First-principles data

crystal; space group; lab value; functional; result
cubic ordered Sr0.5Ca0.5B6; Fm-3m, #225; -; r2SCAN; "energy above the hull (EAH) 1 meV per atom; cohesive energy per atom 6.08 eV/atom; D(E_F) 0.012 per eV per atom; bare Sommerfeld coefficient 0.21 mJ/(mol K²); D_calc 2.96 g/cm³"
monoclinic GePd2Y2; C2/c, #15; -; r2SCAN; "energy above the hull (EAH) 64 meV per atom; cohesive energy per atom 5.00 eV/atom; D(E_F) 0.33 per eV per atom; bare Sommerfeld coefficient 3.85 mJ/(mol K²); D_calc 7.59 g/cm³"
orthorhombic Cu2GeO3; Imm2, #44; -; r2SCAN; "energy above the hull (EAH) 200 meV per atom; cohesive energy per atom 4.33 eV/atom; D(E_F) 0.017 per eV per atom; bare Sommerfeld coefficient 0.24 mJ/(mol K²); D_calc 5.79 g/cm³"
tetragonal CrMoPt14; P4/mmm, #123; -; r2SCAN; "energy above the hull (EAH) 13 meV per atom; cohesive energy per atom 5.73 eV/atom; D(E_F) 1.00 per eV per atom; bare Sommerfeld coefficient 37.9 mJ/(mol K²); D_calc 19.73 g/cm³; energy of formation including the spin-orbit interaction -0.173 eV/atom"
monoclinic Pt4Rh3V2; C2/m, #12; -; r2SCAN; "energy above the hull (EAH) 40 meV per atom; cohesive energy per atom 5.79 eV/atom; D(E_F) 0.95 per eV per atom; bare Sommerfeld coefficient 20.25 mJ/(mol K²); D_calc 15.46 g/cm³; energy of formation including the spin-orbit interaction -0.410 eV/atom"
Sc2CrGa3; P63/mmc; -; r2SCAN; "energy above the hull (EAH) 21 meV per atom; cohesive energy per atom 3.87 eV/atom; D(E_F) 0.24 per eV per atom; bare Sommerfeld coefficient 3.42 mJ/(mol K²); D_calc 5.65 g/cm³"
Hf3Pt4; R-3; -; r2SCAN; "energy above the hull (EAH) 31 meV per atom; cohesive energy per atom 7.15 eV/atom; D(E_F) 0.48 per eV per atom; bare Sommerfeld coefficient 7.91 mJ/(mol K²); D_calc 17.57 g/cm³; energy of formation including the spin-orbit interaction -1.157 eV/atom"
tetragonal FeGa3Ni12; P4/mmm, #123; -; r2SCAN; "energy above the hull (EAH) 0.0 meV per atom; cohesive energy per atom 4.56 eV/atom; D(E_F) 0.49 per eV per atom; bare Sommerfeld coefficient 18.4 mJ/(mol K²); D_calc 9.13 g/cm³"
monoclinic Ag4SbTe2; C2, #5; -; r2SCAN+rVV10; "energy above the hull (EAH) 115 meV per atom; cohesive energy per atom 2.88 eV/atom; D(E_F) 0.28 per eV per atom; bare Sommerfeld coefficient 4.55 mJ/(mol K²); D_calc 7.94 g/cm³; energy of formation including the spin-orbit interaction 0.048 eV/atom"
tetragonal HfPPd5; P4/mmm, #123; -; r2SCAN; "energy above the hull (EAH) 0.0 meV per atom; cohesive energy per atom 5.07 eV/atom; D(E_F) 0.41 per eV per atom; bare Sommerfeld coefficient 6.79 mJ/(mol K²); D_calc 11.32 g/cm³; energy of formation including the spin-orbit interaction -0.745 eV/atom"
monoclinic Cu3Ti4Zn2; C2/m, #12; -; r2SCAN; "energy above the hull (EAH) 63 meV per atom; cohesive energy per atom 3.84 eV/atom; D(E_F) 0.65 per eV per atom; bare Sommerfeld coefficient 13.68 mJ/(mol K²); D_calc 6.57 g/cm³"
monoclinic CsEuH6N3; C2/c, #15; density 3.68 g/cm³ (distorted perovskite, single crystal, direct density measurement); r2SCAN; "energy above the hull (EAH) 0.0 meV per atom; cohesive energy per atom 3.40 eV/atom; D(E_F) 0.18 per eV per atom; bare Sommerfeld coefficient 4.6 mJ/(mol K²); D_calc 3.64 g/cm³"
monoclinic Ca2Ir2Sn; C2/c, #15; -; r2SCAN; "energy above the hull (EAH) 0.0 meV per atom; cohesive energy per atom 4.99 eV/atom; D(E_F) 0.18 per eV per atom; bare Sommerfeld coefficient 2.05 mJ/(mol K²); D_calc 8.64 g/cm³; energy of formation including the spin-orbit interaction -0.634 eV/atom"
tetragonal ordered Hf0.5Zr0.5PdCuAl; P-4m2, #115; -; r2SCAN; "energy above the hull (EAH) 18 meV per atom; cohesive energy per atom 5.01 eV/atom; D(E_F) 0.36 per eV per atom; bare Sommerfeld coefficient 3.40 mJ/(mol K²); D_calc 8.79 g/cm³; energy of formation including the spin-orbit interaction -0.611 eV/atom"
perovskite-type YRh3B; Pm-3m; -; r2SCAN; "energy above the hull (EAH) 0.0 meV per atom; cohesive energy per atom 6.15 eV/atom; D(E_F) 0.60 per eV per atom; bare Sommerfeld coefficient 7.10 mJ/(mol K²); D_calc 9.32 g/cm³"
tetragonal Ca2InPd4Sn3; P-4m2, #115; -; r2SCAN; "energy above the hull (EAH) 21 meV per atom; cohesive energy per atom 3.98 eV/atom; D(E_F) 0.50 per eV per atom; bare Sommerfeld coefficient 11.8 mJ/(mol K²); D_calc 7.30 g/cm³; energy of formation including the spin-orbit interaction -0.697 eV/atom"
Zr3Mn2Si3; Cmcm; -; r2SCAN; "energy above the hull (EAH) 44 meV per atom; cohesive energy per atom 5.47 eV/atom; D(E_F) 0.35 per eV per atom; bare Sommerfeld coefficient 6.64 mJ/(mol K²); D_calc 5.83 g/cm³"
monoclinic O4RhRu; P2_1/c, #14; -; r2SCAN; "energy above the hull (EAH) 0.0 meV per atom; cohesive energy per atom 4.95 eV/atom; D(E_F) 0.34 per eV per atom; bare Sommerfeld coefficient 4.80 mJ/(mol K²); D_calc 7.13 g/cm³"
trigonal Br2CeGa2Y; P3m1, #156; -; r2SCAN+rVV10; "energy above the hull (EAH) 4 meV per atom; cohesive energy per atom 4.37 eV/atom; D(E_F) 0.10 per eV per atom; bare Sommerfeld coefficient 1.38 mJ/(mol K²); D_calc 5.41 g/cm³"
YNi5P3; Cmcm; -; r2SCAN; "energy above the hull (EAH) 23 meV per atom; cohesive energy per atom 5.00 eV/atom; D(E_F) 0.53 per eV per atom; bare Sommerfeld coefficient 11.25 mJ/(mol K²); D_calc 6.82 g/cm³"
triclinic Co3N5Sr3; P-1, #2; -; r2SCAN; "energy above the hull (EAH) 82 meV per atom; cohesive energy per atom 4.39 eV/atom; D(E_F) 0.29 per eV per atom; bare Sommerfeld coefficient 7.4 mJ/(mol K²); D_calc 5.37 g/cm³"
tetragonal AuGaY2; P4/mmm, #123; -; r2SCAN; "energy above the hull (EAH) 76 meV per atom; cohesive energy per atom 4.41 eV/atom; D(E_F) 0.48 per eV per atom; bare Sommerfeld coefficient 4.52 mJ/(mol K²); D_calc 8.02 g/cm³; energy of formation including the spin-orbit interaction -0.796 eV/atom"
monoclinic AgAu3Ca6; P2_1/m, #11; -; r2SCAN; "energy above the hull (EAH) 74 meV per atom; cohesive energy per atom 3.12 eV/atom; D(E_F) 0.66 per eV per atom; bare Sommerfeld coefficient 15.5 mJ/(mol K²); D_calc 5.34 g/cm³; energy of formation including the spin-orbit interaction -0.567 eV/atom"
rhombohedral PdS2Ti; R-3m, #166; -; r2SCAN; "energy above the hull (EAH) 103 meV per atom; cohesive energy per atom 4.73 eV/atom; D(E_F) 0.49 per eV per atom; bare Sommerfeld coefficient 4.64 mJ/(mol K²); D_calc 4.95 g/cm³"
cubic CuNiTiZn; F-43m, #216; -; r2SCAN; "energy above the hull (EAH) 19 meV per atom; cohesive energy per atom 3.96 eV/atom; D(E_F) 0.78 per eV per atom; bare Sommerfeld coefficient 7.36 mJ/(mol K²); D_calc 7.71 g/cm³"
tetragonal As2BaNbNi; I-4m2, #119; -; r2SCAN; "energy above the hull (EAH) 39 meV per atom; cohesive energy per atom 4.61 eV/atom; D(E_F) 0.60 per eV per atom; bare Sommerfeld coefficient 7.00 mJ/(mol K²); D_calc 6.54 g/cm³"
orthorhombic ordered IrTeBr0.5Cl0.5; Pmm2, #25; -; r2SCAN+rVV10; "energy above the hull (EAH) 77 meV per atom; cohesive energy per atom 4.21 eV/atom; D(E_F) 0.05 per eV per atom; bare Sommerfeld coefficient 0.33 mJ/(mol K²); D_calc 8.55 g/cm³; energy of formation including the spin-orbit interaction -0.364 eV/atom"
Mg2RuGe2; C2/m; -; r2SCAN; "energy above the hull (EAH) 80 meV per atom; cohesive energy per atom 3.77 eV/atom; D(E_F) 0.41 per eV per atom; bare Sommerfeld coefficient 4.80 mJ/(mol K²); D_calc 5.47 g/cm³"
hexagonal BNi2Y; P6_222, #180; -; r2SCAN; "energy above the hull (EAH) 13 meV per atom; cohesive energy per atom 5.41 eV/atom; D(E_F) 0.28 per eV per atom; bare Sommerfeld coefficient 2.64 mJ/(mol K²); D_calc 6.73 g/cm³"
tetragonal Pd5SiSn; P4/mmm, #123; -; r2SCAN; "energy above the hull (EAH) 0.0 meV per atom; cohesive energy per atom 4.67 eV/atom; D(E_F) 0.15 per eV per atom; bare Sommerfeld coefficient 2.52 mJ/(mol K²); D_calc 10.29 g/cm³; energy of formation including the spin-orbit interaction -0.606 eV/atom"
monoclinic Ga3Rh2Sr4; C2/m, #12; -; r2SCAN; "energy above the hull (EAH) 67 meV per atom; cohesive energy per atom 3.47 eV/atom; D(E_F) 0.55 per eV per atom; bare Sommerfeld coefficient 11.61 mJ/(mol K²); D_calc 5.28 g/cm³"
BaCu2Zn; R-3m; -; r2SCAN; "energy above the hull (EAH) 0.0 meV per atom; cohesive energy per atom 2.95 eV/atom; D(E_F) 0.60 per eV per atom; bare Sommerfeld coefficient 5.68 mJ/(mol K²); D_calc 6.14 g/cm³"